Computed values

crystal; symmetry; theory; result
rhombohedral AgPtMgBa; R3m; r2SCAN; "unit-cell volume (hexagonal axes, 12 atoms) 314.3 Å³; volume per atom 26.19 Å³"
LiCu2SbS4; I-42m; HSE06+D3; unit-cell volume (16 atoms) 308.0 Å³
orthorhombic BiRh5Mg6; Immm; r2SCAN; unit-cell volume (Z = 2) 384.2 Å³
tetragonal Nb2ScKO6; I-42m; PBEsol; "unit-cell volume 239.0 Å³; number of atoms in the cell 20"
trigonal Hf2SSe3; P3m1; PBE+D3(BJ); "unit-cell volume 141.2 Å³; number of atoms in the cell 6"
monoclinic CdMgCl4; C2/m; SevenNet-l3i5+D3(BJ) (machine-learned potential); "unit-cell volume 282.6 Å³; number of atoms in the cell 12"
cubic CuRuCoTi; F-43m; HSE06; unit-cell volume (Z = 4) 214.9 Å³
orthorhombic SnIn3Ti12; Pmmm; r2SCAN; unit-cell volume (16 atoms) 294.1 Å³